Simulation summary

Q: What does LDA give for Ni6Ge2P (P-62m)?
A: The volume of the conventional unit cell is 100.1 Å³, the number of formula units Z is 1 and the volume per atom is 11.12 Å³.

Task: estimate the PET-OMat-S (machine-learned potential) result for tetragonal Mg2PdAg (P4/mmm).
Answer: volume of the conventional unit cell (Z = 1) 69.61 Å³

Q: What does r²SCAN give for rhombohedral K2TiMo3O12 (R-3m)?
A: The unit cell volume (hexagonal axes, 54 atoms) is 801.4 Å³.

Task: estimate the r²SCAN result for NdPt3B (P4mm).
Answer: unit cell volume (5 atoms) 82.00 Å³

Task: estimate the SevenNet-l3i5 (machine-learned potential) result for hexagonal MnPtGe (P6_3/mmc).
Answer: unit cell volume (Z = 2) 91.68 Å³

Q: What does PBEsol give for tetragonal Ca2CeIn9 (I4/mmm)?
A: The cell volume V is 1190 Å³ and the number of formula units Z is 4.

Task: estimate the PET-MAD-S 1.6 (machine-learned potential) result for orthorhombic W2PtPd3 (Pmm2).
Answer: conventional cell volume 89.98 Å³ and number of atoms in the cell 6

Task: estimate the r²SCAN+rVV10 result for cubic Pt9Si2As6 (Fm-3m).
Answer: volume of the conventional unit cell (Z = 4) 1289 Å³

Q: What does r²SCAN+rVV10+SOC give for rhombohedral Ag2TeI6 (R-3)?
A: The unit-cell volume (hexagonal axes) is 956.9 Å³ and the number of atoms in the cell is 27.

Q: What does PBEsol give for Ni2BiSbO8 (Imm2)?
A: The cell volume is 264.8 Å³, the number of atoms in the cell is 24 and the volume per atom is 11.03 Å³.

Task: estimate the PBEsol result for orthorhombic Y3GaO6 (Cmc2_1).
Answer: cell volume V (40 atoms) 521.6 Å³ and volume per atom 13.04 Å³

Task: estimate the HSE06 result for monoclinic ScGaO3 (C2/c).
Answer: volume of the unit cell 470.3 Å³, number of formula units Z 8 and volume per atom 11.76 Å³

Task: estimate the r²SCAN+D3(BJ) result for trigonal HfZr4S3Se7 (P3m1).
Answer: unit cell volume 369.2 Å³, number of atoms in the cell 15 and volume per atom 24.61 Å³

Task: estimate the HSE06 result for orthorhombic Al2Se3 (Imm2).
Answer: unit cell volume 254.6 Å³ and number of atoms in the cell 10

Task: estimate the PBE result for orthorhombic IrMoO5 (Amm2).
Answer: cell volume 185.1 Å³ and number of atoms in the cell 14

Task: estimate the LDA result for MgZn4S5 (R3m).
Answer: cell volume V (hexagonal axes) 578.2 Å³, number of formula units Z 3 and volume per atom 19.27 Å³